Crystal, Space group, System, Method, Remark, Result
KH2SI, Pmma, -, DFT (r2SCAN), -, density 2.171 g/cm³; mean distance to the nearest neighbour 2.042 Å; lattice constant a 9.400 Å; lattice constant b 4.951 Å; lattice constant c 6.577 Å; mean distance from the K site to its 10 nearest neighbours 3.739 Å
AuInS, P2_1/c, V_S defect, r²SCAN with HSE06 band edges, further charges may be stable, zero phonon line (hole capture at charge +1) 0.92 eV; relaxation energy (hole capture at charge +1) 0.57 eV; mean phonon energy (hole capture at charge +1) 9 meV; lower bound on the Huang Rhys factor (hole capture at charge +1) 62.8; classical barrier to nonradiative capture (hole capture at charge +1) 0.05 eV
InPuSnCl6, P42nm, -, r²SCAN+U, -, "electrons per atom (filled shells, In 5s) 1.9; band centre from the valence band top (filled shells, In 5s) -2.08 eV; electrons per atom (filled shells, In 5p) 0.7; electrons per atom (filled shells, Pu 6d) 1.7; electrons per atom (filled shells, Pu 5f) 5.2; band centre from the valence band top (filled shells, Pu 5f) -0.94 eV"
Rb2Pd3S4, Fmmm, -, DFT (r2SCAN), -, field gradient Vzz (Rb) -2.99 ×10²¹ V/m²; field gradient's asymmetry (Rb) 0.06; quadrupole coupling size (Rb) 9.64 MHz; highest NQR line (Rb) 4.82 MHz; field gradient Vzz (S) -1.74 ×10²¹ V/m²; field gradient's asymmetry (S) 0.40
Zr3HgO, Cmcm, (021) surface, r²SCAN+rVV10, -, work function 4.18 eV
diamond cubic Si, Fd-3m, Ge on Si's site next to Pt on Si's site, hybrid DFT (HSE06), -, binding energy (positive if they attract) (Fermi level at the valence band's top) -0.01 eV; binding energy (positive if they attract) (Fermi level at mid-gap) -0.08 eV; binding energy (positive if they attract) (Fermi level at the conduction band's bottom) -0.14 eV; binding energy (positive if they attract) (between neutral defects) -0.08 eV
MgZnSe2, Cm, "substitutional vanadium impurity at the magnesium site, site 2a at 0.25 0 0.74, in the growth that favours it most", r²SCAN+rVV10 with HSE06 band edges, -, formation energy with Fermi level in mid gap 1.02 eV
TaNb4Ni4P4, I4/m, -, DFT (r2SCAN), -, unscreened plasma energy of free electrons 2.41 eV; least unscreened plasma energy over polarisations 2.33 eV; lowest plasmon 21.80 eV; sunlight absorbed by an opaque piece 44 %; daylight through a 10 nm film 21 %; width of hyperbolic range 0.00 eV
BaIn2O4, P21/m, Ba vacancy, r²SCAN with HSE06 band edges, -, unpaired electrons (charge +3) 1; unpaired electrons (charge +1) 1; unpaired electrons (charge 0) 0.00; unpaired electrons (charge -1) 1; unpaired electrons (charge -2) 0.00
CsC4O3N2H4I, P-1, -, hybrid DFT (HSE06), -, electronic permittivity 2.58; refractive index 1.61; birefringence 0.167; reflectance below the gap 0.054; electronic polarisability 19.5 Å³ per formula unit
Bi2MgTe4, R-3m, holes, r²SCAN with spin–orbit coupling, "The undoped crystal's own electrons and holes change the coefficient by 10 μV/K or more up to 10¹⁸ per cm³ at 300 K, up to 10¹⁹ at 600 K and up to 10²⁰ at 900 K, and the second set's often at heavier doping and lower temperature too. Those values, of which some even have their sign reversed, hang on the gap, and on giving electrons and holes the same relaxation time. r2SCAN usually makes a gap too narrow. HSE06 gives these bands a gap of 0.16 eV", Seebeck coefficient at 900 K (doping 1e+18 per cm³) -61 μV/K; Seebeck coefficient at 900 K (doping 1e+20 per cm³) 176 μV/K; Seebeck coefficient at 900 K (doping 1e+21 per cm³) 128 μV/K
Li2ZnGe, P6_3/mmc, -, DFT (r2SCAN), -, nearest neighbours (Zn–Ge) 2.46 Å; nearest neighbours (Li–Li) 2.75 Å